formula	symmetry	theory	constant-volume heat capacity at 50 K [J/(mol K)]	constant-volume heat capacity at 100 K [J/(mol K)]	constant-volume heat capacity at 200 K [J/(mol K)]	constant-volume heat capacity at 298 K [J/(mol K)]	constant-volume heat capacity at 600 K [J/(mol K)]	constant-volume heat capacity at 1000 K [J/(mol K)]	expt.
Ti₇NbN₈	Fm-3m	r2SCAN	22	101	227	298	368	387	-
Co3Ni4	I4/mmm	r2SCAN	23.1	88.9	144.9	160.3	170.8	172.9	-
LiCoF4	P21/c	r2SCAN+U	16.2	53.4	102.0	123.0	142.2	147.0	-
CaNb2O6	Pbcn	r2SCAN	21.6	69.3	135.0	169.2	206.1	217.8	heat capacity 171.8 J/(mol K) (298.15 K)
LiDyS2	R-3m	r2SCAN	22.4	56.0	84.4	92.4	98.0	99.2	-
ordered Sr₀.₂Ca₀.₈S	C2/m	r2SCAN	9.0	27.8	42.2	46.2	49.0	49.6	-
Y₃ONTe₂	Pnma	r2SCAN	51.1	97.3	137.2	154.0	168.7	172.2	-
anti-ReO3 cuprous nitride (Cu3N)	-	r2SCAN	30.0	54.0	73.2	83.6	94.4	97.6	heat capacity 90.8 J/(mol K) (D0_9, 298.15 K)